Simulation summary

Task: estimate the r²SCAN result for NbTa₃Na₄O₁₂ (Im3̄m).
Answer: formation energy from the elements -2.83 eV/atom